| compound | symmetry | theory | result |
|---|---|---|---|
| AuCuRhSc | Pmmm, no. 47 | DFT-r2SCAN | energy above hull 0.0 meV/atom; cohesive energy 4.84 eV/atom; states at Fermi level 0.12 per eV per atom; unenhanced Sommerfeld coefficient 1.16 mJ/(mol K²); density 11.14 g/cm³; formation energy with spin-orbit coupling -0.661 eV/atom |
| Ag<sub>4</sub>Cu<sub>2</sub>Ca<sub>3</sub> | C2/m, no. 12 | DFT-r2SCAN | energy above hull 67 meV/atom; cohesive energy 3.01 eV/atom; states at Fermi level 0.35 per eV per atom; unenhanced Sommerfeld coefficient 7.38 mJ/(mol K²); density 5.78 g/cm³ |